Within r2SCAN, Sc2Mo (P4/nmm) is found to have an electron count per formula unit in the interstitial region of 0.32.
Within r2SCAN, Zr₈Co₂Ni (C2/m) is found to have an electron count per formula unit in the interstitial region of 0.09.
Sc₅HfC₄ (C2/m) was studied in r2SCAN, where its electron count per formula unit in the interstitial region equals 0.47.
Hf₅Ti₂In₅ (C2/m) was studied in r2SCAN, where its electron count per formula unit in the interstitial region equals 0.28.
Within r2SCAN, Y12Pd6Al (Im-3) is found to have an electron count per formula unit in the interstitial region of 0.56.
Y₅Sc₄Ga₄ (I4/m) was studied in r2SCAN, where its electron count per formula unit in the interstitial region equals 0.40.
Er4RhIn (F-43m) was studied in r2SCAN, where its electron count per formula unit in the interstitial region equals 0.02.
Cm₄O₃Br₄ (Pmm2) was studied in r2SCAN+rVV10, where its electron count per formula unit in the interstitial region equals 0.11.